DFT results

rhombohedral Ti4Co3Rh (R-3m, No. 166) by r²SCAN → average Bader volume per Ti atom 9.8 Å³, average Bader volume per Co atom 16.5 Å³, average Bader volume per Rh atom 21.3 Å³